First-principles data

1. LaAgSeSO8 (space group P3m1, no. 156): HSE06+BSE (remark: doubtful) binding energy Eb of the lowest-energy direct exciton 1.609 eV, index of refraction at 589 nm (excitons included) 1.738
2. BClBrI (space group P21/m): HSE06+BSE binding energy Eb of the lowest-energy direct exciton 2.718 eV, energy of the first bright exciton 2.953 eV